DFT results

Calculations on O1-CoO$_2$ (space group P$\bar{3}$m1) with r2SCAN+U+rVV10 yield a m* of holes parallel to the (001) plane of 1.7 m0 and a hole effective mass along the c axis of 1.5 m0.
Calculations on monoclinic Rb$_2$MnZr$_2$Se$_6$ (space group C2/m) with r2SCAN+rVV10 yield a hole eff. mass (b direction) of 1.7 m0, a hole effective mass along a of 2.3 m0 and a hole effective mass m$_h$* normal to the (001) plane of 26 m0.
With r2SCAN+U, we obtain for monoclinic PbNi$_3$(P$_2$O$_7$)$_2$ (space group P2$_1$/c) an effective mass of holes at 3° to the c-axis of 6.6 m0 and a hole eff. mass (b direction) of 14 m0.
Calculations on monoclinic ZnV$_2$O$_6$ (space group C2/c) with r2SCAN yield a hole eff. mass (b direction) of 1.5 m0, a hole effective mass at 2° from the a axis of 1.9 m0 and a m* of holes at 2° from the normal to (001) of 3.7 m0.
With r2SCAN+U+rVV10, we obtain for triclinic FeH$_2$C$_8$O$_8$F$_{12}$ (space group P$\bar{1}$) a hole effective mass along a of 31 m0.
Calculations on rhombohedral K$_4$Y$_3$BiO$_8$ (space group R$\bar{3}$m) with r2SCAN yield a m* of holes parallel to the (001) plane of 1.3 m0 and a hole effective mass along the c axis of 11 m0.
Calculations on trigonal SrCdSbH (space group P3m1) with r2SCAN yield a m* of holes parallel to the (001) plane of 0.33 m0 and a hole effective mass along the c axis of 1.6 m0.
Calculations on monoclinic Cs$_3$YSc$_2$Te$_6$ (space group C2/m) with r2SCAN+rVV10 yield a hole effective mass along a of 0.34 m0, a hole eff. mass (b direction) of 0.35 m0 and a hole effective mass m$_h$* normal to the (001) plane of 3.1 m0.